First-principles data

| Crystal | Space group | System | Functional | Remark | Result |
|---|---|---|---|---|---|
| CrB4 | Pnnm | - | r2SCAN | - | average on-site IFC (Cr) 452 N/m; average on-site IFC (B) 278 N/m |
| SrTe3 | P-421m | - | r2SCAN | - | hole eff. mass (directional harmonic avg.) 0.865 m_e; Hill-averaged shear modulus GH 17.69 GPa; Young's modulus E in the Hill approximation 44.30 GPa; elastic tensor component C11 49.34 GPa; elastic tensor component C12 30.53 GPa |
| beta-Na2PO3F | - | - | r2SCAN | - | formation enthalpy -2.55 eV per atom |
| YCr2Si2 | I4/mmm | (1 0 1) slab, Cr-terminated, with Si beneath | r2SCAN | - | work function φ 4.11 eV |
| Zr6ZnTe2 | P-62m | - | r2SCAN | - | DOS at EF with SOC 0.41 per eV per atom |
| Mo(Se0.111S0.889)2 | P6_3/mmc | randomly substituted solid solution | HSE06 | - | computed band gap 1.48 eV |
| Ti3S4 | C2/m | - | r2SCAN | - | Ti-3d N(EF) per eV per Ti atom 1.11; S-3p N(EF) per eV per S atom 0.072 |
| NaY2AgSe4 | P2/m | uniaxial strain ε = -2% along [010] | r2SCAN | - | frequency of the lowest Γ-point optical mode (negative values denote imaginary frequencies) 21.02 cm⁻¹ |
| SiSe2(010) with a Nb(110) overlayer | - | - | r2SCAN+rVV10 | - | shortest interatomic distance across the interface 2.45 Å; interface dipole potential step ΔV -0.21 eV |
| TcPoF6 | C2/m | - | r2SCAN+rVV10 | - | density of states effective mass of holes 6.3 m_e; effective density of states for holes at T = 300 K 3.9e+20 per cm³; valence-band separation Ev1 − Ev2 within the VBM spin channel 0.03 eV |
| K3CePm2Se6 | C2/m | - | r2SCAN+rVV10 | 4f levels left out | energy above hull (E_hull) 0.0 meV/atom; ρ 4.65 g/cm3; net magnetisation (Pm-4f moments not included) 1 μB per formula unit |
| LaPdF7 | P2_1/c | - | r2SCAN shifted to the HSE06 gap | - | photon energy at which the direct absorption coefficient reaches 1 μm⁻¹ 4.44 eV; computed absorption edge offset above Eg 0.12 eV; photon energy at which the direct absorption coefficient reaches 10 μm⁻¹ 4.75 eV; α_direct at λ = 589 nm 0.00 per μm; ideal PCE at 0.5 μm absorber thickness (direct transitions only) 0.0 % |